| formula | space group | case | method | remark | result | experimental value |
|---|---|---|---|---|---|---|
| NdRhIn5 | P4/mmm | neutral Nd vacancy, Nd-rich | r2SCAN | - | unrelaxed defect formation energy 3.05 eV; change in the non-4f part of the net moment 0.0 μ_B | - |
| KEuFeH6 | F-43m | - | r2SCAN | - | europium site moment 6.69 μ_B; iron site moment -0.74 μ_B | - |
| Ta6O | C2/m | - | r2SCAN | - | real part of the dielectric function at 633 nm 1.5; dielectric loss factor ε″ at 633 nm wavelength 24 | - |
| FeAl6 | Cmcm | (001) surface, ending in half a plane of Al over FeAl2 | r2SCAN | - | workfunction 4.39 eV | - |
| Ti(AsO4)F | C2/c | temperature: 600 K | r2SCAN | - | wavenumber below which modes carry 50% of the heat in a polycrystal with 100 nm grains 83 cm⁻¹; wavenumber below which modes carry 90% of the heat in a polycrystal with 100 nm grains 352 cm⁻¹ | - |
| Pt | - | - | PBEsol | - | density of electronic states g(E) within roughly 0.2 eV on either side of the Fermi level 1.794 states/eV per atom; ⟨v_F⟩ 4.367 10⁵ m/s; isotropic shear modulus μ (Hill approximation) 66.20 GPa; modulus of elasticity (Hill average) 184.6 GPa; elastic modulus C11 359.0 GPa; elastic modulus C12 256.1 GPa | shear modulus 63 GPa, Young's modulus 173 GPa (fcc), C11 346.7 GPa (single crystal, 300 K), C12 251 GPa (fcc) |
| Sr2AlVO5 | Ima2 | - | r²SCAN+U shifted to the HSE06 gap | - | zero-frequency electronic refractive index 1.88; ion-clamped dielectric constant 3.54; n(589 nm) 1.93; Δn (long-wavelength limit) 0.122; birefringence at a wavelength of 589 nm 0.154; direct absorption onset at α = 1 μm⁻¹ 2.69 eV | - |
| BaRu4Sn6 (100) | I-42m | - | RPBE | - | specific surface energy 0.93 J/m² | - |
| MoSSe | Pmmn | sheet, 2 layers | r²SCAN+D3(BJ) | - | cleaving energy 0.47 J/m² | - |
| CuBSeS | Cc | N on Se's site | HSE06 | - | (-1/0) thermodynamic transition level above the valence band edge 0.07 eV; (-1/0) thermodynamic transition level below the conduction band edge 2.31 eV | - |
| Sn4SeS3 | Pm | free holes | r²SCAN with spin–orbit coupling | The undoped crystal's own electrons and holes change the coefficient by 10 μV/K or more up to 10¹⁸ per cm³ at 900 K, and the second set's often at heavier doping and lower temperature too. Those values hang on the gap, and on giving electrons and holes the same relaxation time. r2SCAN usually makes a gap too narrow. HSE06 gives these bands a gap of 0.99 eV | Seebeck coefficient S at T = 900 K and doping concentration 1e+18 cm⁻³ 382 uV/K; Seebeck coefficient S at T = 900 K and doping concentration 1e+19 cm⁻³ 400 uV/K; Seebeck coefficient S at T = 900 K and doping concentration 1e+20 cm⁻³ 211 uV/K; Seebeck coefficient S at T = 900 K and doping concentration 1e+21 cm⁻³ 98 uV/K | - |
| Bi2CdHfO6 | R3 | - | r2SCAN | - | electric field gradient V_zz at Cd 7.92 ×10²¹ V/m²; EFG asymmetry (Cd) 0.00; electric field gradient V_zz at Hf 13.2 ×10²¹ V/m²; EFG asymmetry (Hf) 0.00; Hf quadrupolar coupling constant C_Q (absolute value) 1078 MHz; highest Hf NQR frequency 231 MHz | - |
| HgMn3STe3 | C2 | - | MACE-MPA-0 (machine-learned potential) | - | V/N 31.3 Å³/atom | - |
| BiRhSbO6 | P-31c | - | r2SCAN | - | per-atom electron population of the occupied Sb(5s) states 0.7; DOS-weighted average of E − E_F over occupied Sb 5s states -8.49 eV; per-atom electron population of the occupied Sb(5p) states 1.0; DOS-weighted average of E − E_F over occupied Sb 5p states -5.59 eV; per-atom electron population of the occupied O(2p) states 4.9; DOS-weighted average of E − E_F over occupied O 2p states -3.69 eV | - |
| Zr5Ga2Sn | I4/mcm | - | r2SCAN | - | magnon bandwidth 599 meV | - |
| CdSn2GeSe4 | R3m | gap: HSE06, wavelength: 589, thickness: 500 | r2SCAN | - | theoretical Kane energy at the minimum direct band gap 0.57 eV | - |